DFT results

Crystal & Space group & Theory & Result \\
\hline
Cd₂In₃Mo₂S₄ & P3̄m1, no. 164 & r²SCAN+rVV10 & unit cell volume 230.0 Å³; number of formula units Z 1 \\
VIr₅ & Cmmm, no. 65 & MACE-MPA-0 (machine-learned potential) & volume of the conventional unit cell 171.3 Å³; number of formula units Z 2 \\
Mg₂Sc₂N₂SO & I4/mmm, no. 139 & OFR2 & volume of the unit cell 195.4 Å³; number of atoms in the cell 16 \\
KSc8B12 & Pmma & PBEsol & unit cell volume (42 atoms) 597.2 Å³ \\
CsNaMgO₂ & C2/c, no. 15 & r2SCAN & cell volume V (20 atoms) 334.6 Å³; volume per atom 16.73 Å³ \\
ScInO₃ & R32, no. 155 & MACE-MPA-0 (machine-learned potential) & conventional cell volume (hexagonal axes, 30 atoms) 379.4 Å³; volume per atom 12.65 Å³ \\
Sr₂Zn₂Al & Immm, no. 71 & LDA & unit cell volume (Z = 2) 242.1 Å³ \\
Ba₂CaWO₆ (barium calcium tungstate) & C2/m, no. 12 & HISS+SOC & volume of the conventional unit cell 292.4 Å³; number of formula units Z 2 \\
Pb2(SO4)F2 & C2/c & r²SCAN+rVV10 & conventional cell volume 513.0 Å³; number of formula units Z 4 \\
NaUOsO₆ & Pc, no. 7 & r²SCAN+U & cell volume V (18 atoms) 242.6 Å³ \\
TaWN & P4/nmm, no. 129 & PET-OMAD-S (machine-learned potential) & volume of the unit cell (6 atoms) 73.62 Å³ \\
GaInO3 & R3 & optB88-vdW & unit cell volume (hexagonal axes, 30 atoms) 360.9 Å³ \\
Mg₂CdZn₂O₅ & I4̄m2, no. 119 & LDA & unit-cell volume (20 atoms) 247.6 Å³; volume per atom 12.38 Å³ \\
GaSn & P6̄m2, no. 187 & MACE-MPA-0 (machine-learned potential) & conventional cell volume 142.8 Å³; number of formula units Z 3; volume per atom 23.80 Å³ \\
Ni₃Ag₆Sn₂Bi & P3m1, no. 156 & SevenNet-l3i5 (machine-learned potential) & volume of the unit cell 217.4 Å³; number of formula units Z 1 \\
YCuS₂ & P3m1, no. 156 & r2SCAN & unit-cell volume (4 atoms) 81.00 Å³ \\